Computed values

| Compound | Space group | Theory | Remark | Result | observed |
|---|---|---|---|---|---|
| monoclinic Ga2Se3 | - | DFT (r2SCAN) | - | formation energy -0.70 eV per atom | Ga2Se3 (cubic, F-43m): formation enthalpy = -408.8 kJ/mol (298 K) |
| tetragonal BaMg9Ag2 | I41/amd, No. 141 | DFT (r2SCAN) | - | reflectance (450 nm) 75 %; reflectance (550 nm) 72 %; reflectance (633 nm) 72 %; reflectance (650 nm) 72 % | - |
| monoclinic CsPaTe2Cl | P21/m, No. 11 | r2SCAN+rVV10 | - | energy above hull 22 meV/atom; cohesive energy 4.34 eV/atom; density 5.47 g/cm³; formation energy with spin-orbit coupling -1.545 eV/atom | - |
| orthorhombic Ti3CrIr2 | Cmmm, No. 65 | DFT (r2SCAN) | - | elastic constant (C44) 96.8 GPa; elastic constant (C55) 99.4 GPa; elastic constant (C66) 138 GPa | - |
| orthorhombic Cu2ZrF8 | I222, No. 23 | r2SCAN+U | - | field gradient Vzz (Cu) -20.2 ×10²¹ V/m²; field gradient's asymmetry (Cu) 0.06; quadrupole coupling size (Cu) 107 MHz; highest NQR line (Cu) 53.8 MHz; field gradient Vzz (Zr) -7.25 ×10²¹ V/m²; field gradient's asymmetry (Zr) 0.65 | - |
| monoclinic Li2PbThSe4 | P2/m, No. 10 | r2SCAN+rVV10 shifted to the HSE06 gap | - | computed onset above band gap 1.06 eV; onset of direct absorption at 10 per μm 3.20 eV; direct absorption at 589 nm 0.00 per μm; efficiency of an ideal solar cell 0.5 μm thick by direct absorption 6.5 % | - |
| PtIn8(PF6)7F6 | P1 | DFT (r2SCAN) | - | computed band gap 1.26 eV | - |
| tetragonal HfVRh6 | P4/mmm, No. 123 | DFT (r2SCAN) | - | shear modulus 143 GPa; Young's modulus 363 GPa; Poisson ratio 0.27; density 12.4 g/cm³; hydrostatic bulk modulus 258 GPa; universal anisotropy index 0.42 | - |
| monoclinic Ca2BiTaO6 | P21/m, No. 11 | r2SCAN shifted to the HSE06 gap with spin–orbit coupling | - | refractive index at 589 nm (along b) 2.36; refractive index at 589 nm (at 29° from a) 2.41; refractive index at 589 nm (at 30° from c) 2.46 | - |
| orthoferrite YbFeO3 | Pnma, No. 62 | DFT (LDA) | - | formation energy -2.51 eV per atom | - |
| monoclinic C6H4Au2Cl6N2S2 | C2/c, No. 15 | r2SCAN+rVV10 | - | energy above hull 163 meV/atom; cohesive energy 4.13 eV/atom; density 3.29 g/cm³; formation energy with spin-orbit coupling -0.187 eV/atom | - |
| monoclinic Tl2Tb2HfS6 | C2/m, No. 12 | r2SCAN+rVV10 | 4f levels left out | energy above hull 20 meV/atom; density 6.21 g/cm³; formation energy with spin-orbit coupling -1.711 eV/atom | - |